Simulation summary

r²SCAN run on ZnBe2Si3N6 (Pm) finished: cell volume (12 atoms) = 107.6 Å³
r2SCAN+rVV10 run on Mg2Fe5Cu2CdAl6 (P4/mmm) finished: unit-cell volume = 218.2 Å³, number of atoms in the cell = 16, volume per atom = 13.64 Å³
SevenNet-l3i5 (machine-learned potential) run on Sc3RuCoGa4 (P-6) finished: unit-cell volume = 149.0 Å³, number of formula units Z = 1
DFT-LDA run on Al3P2As (Imm2) finished: unit cell volume (12 atoms) = 248.9 Å³
SevenNet-l3i5+D3(BJ) (machine-learned potential) run on CCl3F3Si (C2/m) finished: unit cell volume (Z = 4) = 687.9 Å³, volume per atom = 21.50 Å³
GGA-PBEsol run on SrAu2Sn2 (I4/mmm) finished: volume of the conventional unit cell (10 atoms) = 248.0 Å³
SevenNet-l3i5 (machine-learned potential) run on AgIn4 (P-6m2) finished: unit cell volume = 254.4 Å³, number of atoms in the cell = 10, volume per atom = 25.44 Å³
GGA-PBEsol run on Cs2Ga2Br5Cl (P1) finished: volume of the conventional unit cell = 377.1 Å³, number of formula units Z = 1
GGA-PBE run on Heusler LiRhGa2 finished: unit cell volume = 224.9 Å³, number of atoms in the cell = 16
r2SCAN+rVV10 run on Cs2Ag2UTe4 (C2/m) finished: cell volume V = 631.3 Å³, number of atoms in the cell = 18, volume per atom = 35.07 Å³
r2SCAN+U run on Bi25FeO39 (P1) finished: cell volume V (65 atoms) = 1075 Å³, volume per atom = 16.54 Å³
r2SCAN+SOC run on Y3PdCu2 (P4/mmm) finished: unit cell volume (6 atoms) = 126.1 Å³
r2SCANh run on Sr16Bi7PdSc7HfO48 (P-1) finished: cell volume = 1087 Å³, number of atoms in the cell = 80
HSEsol run on MgSiO3 ilmenite finished: unit cell volume (hexagonal axes) = 257.7 Å³, number of atoms in the cell = 30
r²SCAN run on ScAlPAs (I4_1md) finished: conventional cell volume = 298.6 Å³, number of formula units Z = 4
GGA-PBE run on LaSi2 (I4/mmm) finished: volume of the unit cell = 156.0 Å³, number of formula units Z = 2